Q: What does PBEsol give for SrPb5Se6 [C2/m, No. 12]?
A: The average electron effective mass is 0.17 m_e.

Task: estimate the r²SCAN+D3(BJ) result for HfZrTiS3Se3 [Cm, No. 8] (remark: doubtful).
Answer: average electron effective mass 0.68 m_e

Task: estimate the r²SCAN result for In2AlGaSe6 [P1] (+0.75% uniaxial strain along [001]).
Answer: average electron effective mass 0.19 m_e

Q: What does HSE12s+SOC give for thiocarbamide (CH4N2S) [P21212, No. 18]?
A: The average electron effective mass is 1.15 m_e.

Q: What does r²SCAN give for Ag2SiP2 [I-42d, No. 122]?
A: The average electron effective mass is 0.21 m_e.

Q: What does PBEsol give for PbTi2SnO6 [R3m]?
A: The average electron effective mass is 1.25 m_e.

Q: What does r²SCAN give for NdPS4 [I41/acd, No. 142]?
A: The average electron effective mass is 2.10 m_e.

Q: What does r²SCAN give for CaRu2O6 [Pnma]?
A: The average electron effective mass is 1.20 m_e.

Task: estimate the r²SCAN result for BaSrH3I [C2/m, No. 12].
Answer: average electron effective mass 0.71 m_e

Q: What does r²SCAN give for SrWO4 [P4/nbm]?
A: The average electron effective mass is 1.50 m_e.

Task: estimate the mTASK result for InGaTe5 [Cmc21, No. 36].
Answer: average electron effective mass 0.35 m_e

Task: estimate the r²SCAN result for Sr2TmNbO6 [Imm2, No. 44].
Answer: average electron effective mass 0.94 m_e

Q: What does r²SCAN+U give for NaLiMoCl6 [P-31c, No. 163]?
A: The average electron effective mass is 2.30 m_e.

Task: estimate the GAM result for Sc2InGa3N6 [P-3m1, No. 164].
Answer: average electron effective mass 0.36 m_e

Task: estimate the TASK result for C4H5BrAtN3 [P-1, No. 2] (remark: doubtful).
Answer: average electron effective mass 7.71 m_e

Task: estimate the r²SCAN+rVV10 result for TbAg3(CN)6·3H2O [P63/mcm, No. 193].
Answer: average electron effective mass 0.52 m_e

Task: estimate the r²SCAN+rVV10 result for Sn2GeI6 [P-31m, No. 162].
Answer: average electron effective mass 0.35 m_e

Task: estimate the PBEsol result for CdIn2SiO6 [R3].
Answer: average electron effective mass 0.20 m_e

Q: What does r²SCAN give for Na3P11 [Pbcn, No. 60]?
A: The average electron effective mass is 2.00 m_e.

Q: What does LDA give for CoI3 [C2/m] (remark: doubtful)?
A: The average electron effective mass is 0.96 m_e.

Q: What does LDA give for Au2In2Se3S [Pm, No. 6]?
A: The average electron effective mass is 0.37 m_e.

Q: What does mBEEF give for LaYAl2O6 [P4/mmm, No. 123]?
A: The average electron effective mass is 0.60 m_e.

Task: estimate the HSEsol result for LiRbKSb [F-43m, No. 216].
Answer: average electron effective mass 0.12 m_e

Task: estimate the r²SCAN result for neodymium oxide fluoride (NdOF) [Pnma, No. 62].
Answer: average electron effective mass 1.60 m_e

Q: What does r²SCAN+D3(BJ) give for WMo2S2Se4 [Cm] (remark: doubtful)?
A: The average electron effective mass is 0.64 m_e.

Task: estimate the PBEsol result for BaSrICl3 [R3m, No. 160].
Answer: average electron effective mass 0.36 m_e

Q: What does r²SCAN give for Pb4Sn3Te7 [R3m] (remark: doubtful)?
A: The average electron effective mass is 0.15 m_e.

Task: estimate the r²SCAN+rVV10 result for K2NaRhCl6 [P-3m1, No. 164].
Answer: average electron effective mass 1.50 m_e

Q: What does r²SCAN+U give for ZnNiScO4 [C2/c, No. 15]?
A: The average electron effective mass is 1.60 m_e.

Task: estimate the r²SCAN+rVV10 result for HgAuBr4 [C2/c, No. 15].
Answer: average electron effective mass 3.30 m_e

Task: estimate the rev-vdW-DF2 result for molybdenum(VI) sulfide (MoS3) [Pnma, No. 62] (+2.4% (001) biaxial strain).
Answer: average electron effective mass 1.21 m_e

Task: estimate the r²SCAN result for Rb3Ge2TaO8 [P-3m1, No. 164].
Answer: average electron effective mass 0.88 m_e